- MgRh5 (P-62m, no. 189): r²SCAN volume of the conventional unit cell (Z = 1) 84.44 Å³, volume per atom 14.07 Å³
- Sr2Au5Zn5 (Cmmm, no. 65): r²SCAN volume of the conventional unit cell 473.3 Å³, number of formula units Z 2, volume per atom 19.72 Å³
- Cr3Mn3Zn2C2 (P-4m2, no. 115): GGA-PBE volume of the conventional unit cell (10 atoms) 116.2 Å³, volume per atom 11.62 Å³
- Zn3Al4O9 (P-1): HSE volume of the conventional unit cell (64 atoms) 606.1 Å³
- Na3FeO4 (Fmm2, no. 42): r2SCAN+U volume of the conventional unit cell (Z = 4) 400.0 Å³
- BeCo2O4 (Fd-3m): r²SCAN volume of the conventional unit cell 450.8 Å³, number of formula units Z 8
- MgHfI3Cl3 (R3, no. 146): r2SCAN+rVV10 volume of the conventional unit cell (hexagonal axes, 24 atoms) 780.0 Å³, volume per atom 32.50 Å³
- In2AlBP4 (Cm): PET-OMat-S (machine-learned potential) volume of the conventional unit cell (Z = 2) 332.1 Å³, volume per atom 20.76 Å³